formula & space group & case & theory & remark & result \\
\hline
Fe-Pd-Cu compound Fe$_{3}$Pd$_{6}$Cu$_{2}$ & No. 12 & - & r2SCAN with spin–orbit coupling & - & orbital moments (spins along b, Cu) 0.004 μB \\
Ni-Cu-Ga compound Ni$_{12}$CuGa$_{3}$ & No. 123 & - & DFT (r2SCAN) & - & electrons per atom (filled shells, Ni 3d) 8.8; band centre from the Fermi level (filled shells, Ni 3d) -1.99 eV; electrons per atom (filled shells, Cu 3d) 9.7; band centre from the Fermi level (filled shells, Cu 3d) -3.10 eV; electrons per atom (filled shells, Ga 4s) 1.3; band centre from the Fermi level (filled shells, Ga 4s) -7.58 eV \\
Ga$_{4}$GeSb$_{2}$Te & No. 121 & V$_{Te}$, Δμ at the growth limit of lowest defect ΔH$_{f}$ & r2SCAN+rVV10 with HSE06 band edges & further charges may be stable & formation energy with Fermi level at valence band top (charge +2) 2.33 eV; formation energy with Fermi level at valence band top (charge +1) 2.51 eV; formation energy with Fermi level at valence band top (charge 0) 2.47 eV \\
BaMgS2 & Pmmn & - & r2SCAN+rVV10 & - & bulk modulus 55 GPa \\